Calculated properties

* FeSe4O10 (space group Pnc2): r2SCAN+U conventional cell volume (30 atoms) 422.1 Å³
* ordered CrTa0.5Nb0.5C2 (space group P2/m): DFT (PBEsol) conventional cell volume 77.91 Å³, number of atoms in the cell 8
* Mn3Co2Ni (space group P-3m1): DFT (LDA) conventional cell volume 65.14 Å³, number of formula units Z 1
* RbKAu2SeS (space group Amm2): DFT (r2SCAN) conventional cell volume 364.3 Å³, number of atoms in the cell 12, volume per atom 30.36 Å³
* PdAu (space group R-3m): DFT (PBE) conventional cell volume (hexagonal axes, 6 atoms) 99.65 Å³
* Sr3Ti2ZrO9 (space group P4/mmm): DFT (LDA) conventional cell volume (15 atoms) 184.1 Å³, volume per atom 12.28 Å³
* BaPd3Ga2 (space group P6/mmm): DFT (LDA) conventional cell volume 109.0 Å³, number of atoms in the cell 6, volume per atom 18.17 Å³
* NbPt2 (space group Immm): HISS conventional cell volume (6 atoms) 93.08 Å³
* BaNi2Bi2O (space group P4/mmm): DFT (PBE) (remark: doubtful) conventional cell volume (6 atoms) 128.1 Å³
* BeZn3S4 (space group I-42m): DFT (PBEsol) conventional cell volume (16 atoms) 284.9 Å³
* Na3TlI4 (space group Cmcm): r2SCAN+rVV10 conventional cell volume (32 atoms) 1107 Å³, volume per atom 34.58 Å³
* Cu2GaAlO4 (space group P-3m1): MACE-MPA-0 (machine-learned potential) conventional cell volume 86.90 Å³, number of formula units Z 1